Calculated properties

[r2SCAN] Ga1 Pd1 Rh1 Sc1 [I-4m2]: reflectivity (450 nm) = 44 %, reflectivity (550 nm) = 48 %, reflectivity (633 nm) = 55 %, reflectivity (650 nm) = 55 %
[r2SCAN] Ga3 Ge1 Ir4 Y2 [P-4m2]: reflectivity (450 nm) = 53 %, reflectivity (550 nm) = 53 %, reflectivity (633 nm) = 56 %, reflectivity (650 nm) = 56 %
[r2SCAN] La2Au4Ga3Sn [P-4m2]: reflectivity (450 nm) = 48 %, reflectivity (550 nm) = 56 %, reflectivity (633 nm) = 59 %, reflectivity (650 nm) = 59 %
[r2SCAN] D022-ordered CrNi3: reflectivity (450 nm) = 64 %, reflectivity (550 nm) = 66 %, reflectivity (633 nm) = 65 %, reflectivity (650 nm) = 64 %
[r2SCAN] Au2 Bi1 Pd5 [I4/mmm]: reflectivity (450 nm) = 57 %, reflectivity (550 nm) = 63 %, reflectivity (633 nm) = 64 %, reflectivity (650 nm) = 64 %
[r2SCAN] NbVIr6 [P-6m2]: reflectivity (450 nm) = 64 %, reflectivity (550 nm) = 62 %, reflectivity (633 nm) = 62 %, reflectivity (650 nm) = 62 %
[r2SCAN] A15 Nb3Pb: reflectivity (450 nm) = 55 %, reflectivity (550 nm) = 54 %, reflectivity (633 nm) = 59 %, reflectivity (650 nm) = 59 %
[r2SCAN] β-NiZn [Pm-3m]: reflectivity (450 nm) = 44 %, reflectivity (550 nm) = 58 %, reflectivity (633 nm) = 61 %, reflectivity (650 nm) = 61 %
[r2SCAN] Ag7 Pt3 [Amm2]: reflectivity (450 nm) = 56 %, reflectivity (550 nm) = 60 %, reflectivity (633 nm) = 62 %, reflectivity (650 nm) = 62 %
[r2SCAN] Ag1 F5 Li1 [I-4]: reflectivity (450 nm) = 37 %, reflectivity (550 nm) = 41 %, reflectivity (633 nm) = 42 %, reflectivity (650 nm) = 41 %
[r2SCAN] Rh2 Sr4 Zn3 [C2/m]: reflectivity (450 nm) = 44 %, reflectivity (550 nm) = 48 %, reflectivity (633 nm) = 49 %, reflectivity (650 nm) = 50 %
[r2SCAN] Mn1 Zr5 [Cmmm]: reflectivity (450 nm) = 59 %, reflectivity (550 nm) = 58 %, reflectivity (633 nm) = 58 %, reflectivity (650 nm) = 58 %
[r2SCAN+rVV10] Ge3 P1 Se3 Y8 [R-3m]: reflectivity (450 nm) = 33 %, reflectivity (550 nm) = 35 %, reflectivity (633 nm) = 38 %, reflectivity (650 nm) = 37 %
[r2SCAN] Pd1 Sc1 Sn1 [P-62m]: reflectivity (450 nm) = 43 %, reflectivity (550 nm) = 49 %, reflectivity (633 nm) = 49 %, reflectivity (650 nm) = 49 %
[r2SCAN] Ag2 Ga1 Mg4 [R-3m]: reflectivity (450 nm) = 81 %, reflectivity (550 nm) = 81 %, reflectivity (633 nm) = 80 %, reflectivity (650 nm) = 79 %
[r2SCAN] Al8 Mg1 [I4/mmm]: reflectivity (450 nm) = 90 %, reflectivity (550 nm) = 89 %, reflectivity (633 nm) = 88 %, reflectivity (650 nm) = 87 %
[r2SCAN] La2 Ni1 Pt3 Si4 [P-4m2]: reflectivity (450 nm) = 40 %, reflectivity (550 nm) = 43 %, reflectivity (633 nm) = 47 %, reflectivity (650 nm) = 47 %
[r2SCAN] Cr2 Ge2 Th1 [I4/mmm]: reflectivity (450 nm) = 54 %, reflectivity (550 nm) = 49 %, reflectivity (633 nm) = 51 %, reflectivity (650 nm) = 50 %
[r2SCAN] Ga3 Nb7 [C2/m]: reflectivity (450 nm) = 55 %, reflectivity (550 nm) = 57 %, reflectivity (633 nm) = 59 %, reflectivity (650 nm) = 60 %
[r2SCAN] Al1 In1 Sc1 Y1 [P4mm]: reflectivity (450 nm) = 57 %, reflectivity (550 nm) = 59 %, reflectivity (633 nm) = 58 %, reflectivity (650 nm) = 58 %
[r2SCAN] Fe1 Mn2 Ta3 [P4/mmm]: reflectivity (450 nm) = 58 %, reflectivity (550 nm) = 57 %, reflectivity (633 nm) = 56 %, reflectivity (650 nm) = 56 %
[r2SCAN] HfTi3N2 [C2/m]: reflectivity (450 nm) = 50 %, reflectivity (550 nm) = 51 %, reflectivity (633 nm) = 51 %, reflectivity (650 nm) = 51 %
[r2SCAN+rVV10] In3Ga2Bi2 [C2/m]: reflectivity (450 nm) = 76 %, reflectivity (550 nm) = 75 %, reflectivity (633 nm) = 75 %, reflectivity (650 nm) = 75 %
[r2SCAN] Sc5RhAl4 [P4/mmm]: reflectivity (450 nm) = 51 %, reflectivity (550 nm) = 59 %, reflectivity (633 nm) = 60 %, reflectivity (650 nm) = 60 %